Simulation summary

S2O3Cl4 (space group No. 143)
functional: rev-vdW-DF2
magnetic moment: 0.00 μB/formula unit

V2SeTe3 (space group P3m1)
functional: PBE+D3(BJ)
remark: another spin order may be lower
magnetic moment: 1.69 μB/formula unit

PdTiF6 (palladium titanium fluoride) (space group No. 148)
functional: r2SCAN
magnetic moment: 0.00 μB/formula unit

SrYScTe4 (strontium yttrium scandium telluride) (space group No. 10)
functional: HSE06
magnetic moment: 0.00 μB/formula unit

Y2PdGeSi (space group No. 12)
functional: r2SCAN
magnetic moment: 0.57 μB/formula unit

BaAg2MnO6 (barium silver manganese oxide) (space group No. 4)
functional: r2SCAN
remark: the magnetic order is undecided
magnetic moment: 0.99 μB/formula unit

ScMnSnN (space group P-6m2)
functional: HSE06
remark: another spin order may be lower
magnetic moment: 4.29 μB/formula unit

CoNiCu9Al (space group P3m1)
functional: HSE06
remark: another spin order may be lower
magnetic moment: 1.86 μB/formula unit